compound, space group, case, theory, remark, result
Sr₃Y₂O₆, "I4/mmm, #139", -, r²SCAN, has imaginary modes, most imaginary phonon frequency -149 cm-1; highest phonon frequency 714 cm-1; highest longitudinal phonon frequency at gamma 700 cm-1
SrV₂O₅, "Pmmn, #59", -, r²SCAN+U, -, shear modulus 45.6 GPa; Young's modulus 113 GPa; Poisson ratio 0.23; density 4.19 g/cm³; hydrostatic bulk modulus 55.5 GPa; universal anisotropy index 2.0
Rb₂Hg₃Sn₂S₈, "P2₁/c, #14", 119Sn Mössbauer spectrum, r²SCAN+rVV10, -, isomer shift against CaSnO3 or SnO2 (Sn) 1.31 mm/s; quadrupole splitting (Sn) 0.60 mm/s; field gradient Vzz (Sn) -6.48 ×10²¹ V/m²; field gradient's asymmetry (Sn) 0.87
tetragonal Ti₅Si₄(100)/monoclinic Y₂SiO₅(101̄) contact, -, -, r²SCAN+rVV10 with HSE06 band edges, this method failed a lab check: a barrier's change between two metals on one substrate, electron barrier 2.06 eV; hole barrier 4.50 eV